Computed values

Rh0.5Mo0.5O2 (#136), random mixed crystal by r2SCAN+U => mixing enthalpy -25.0 meV atom⁻¹, regular-solution interaction parameter -0.300 eV per shared site, spin magnetisation per atom 0.26 Bohr magnetons per atom, calculated density 6.66 g/cm3, deviation from Vegard's law, (V − V_Vegard)/V_Vegard -0.5 %